Simulation summary

amorphous Al0.7Ta0.3O1.54N0.17 on GaN by dielectric-dependent PBE0 (remark: a learned potential made the glass) => calculated band gap of the dielectric 6.074 eV
FeLa$_{2}$MnSi$_{4}$ (space group Amm2) by r2SCAN => volume 19.1 A^3/atom